| Compound | Symmetry | Method | Result |
|---|---|---|---|
| Cd2GeSiO6 | R3 | PET-OMat-S (machine-learned potential) | unit cell volume (hexagonal axes) 339.7 Å³; number of formula units Z 3 |
| Ti3NbMn4 | Pmmm | PET-OMat-S (machine-learned potential) | unit cell volume (Z = 1) 108.7 Å³; volume per atom 13.58 Å³ |
| Ga2Al2As3Sb | Pmm2 | GFN1-xTB (tight binding) | unit cell volume 190.5 Å³; number of formula units Z 1 |
| KBiMgIrO6 | R3 | hybrid DFT (HSE06) | unit cell volume (hexagonal axes) 381.0 Å³; number of atoms in the cell 30; volume per atom 12.70 Å³ |
| Sc3GaN4 | Cmmm | PET-OMat-S (machine-learned potential) | unit cell volume 178.7 Å³; number of formula units Z 2; volume per atom 11.17 Å³ |
| AgHgPaBr6 | P-31c | r²SCAN+rVV10 | unit cell volume 697.3 Å³; number of formula units Z 2 |
| MnFeGa | P-3m1 | DFT (PBE) | unit cell volume 73.92 Å³; number of formula units Z 2 |
| Zr4Au2ZnHg | Cmmm | PET-OMAD-S (machine-learned potential) | unit cell volume 303.9 Å³; number of formula units Z 2 |